DFT results

1. Sr2Rh4ZnAs3 (space group P-4m2): r2SCAN 400–700 nm absorption cross section per volume of a sphere in water in the small-particle limit 22 μm²/μm³, 700–1350 nm absorption cross section per volume of a sphere in water in the small-particle limit 5.8 μm²/μm³